r²SCAN run on orthorhombic Cu2MnSiS4 (Pmn21, orthorhombic) finished: one-dimensional rms displacement of Cu atoms at 298 K = 0.122 Å, one-dimensional rms displacement of Mn atoms at 298 K = 0.113 Å, one-dimensional rms displacement of Si atoms at 298 K = 0.086 Å, one-dimensional rms displacement of S atoms at 298 K = 0.095 Å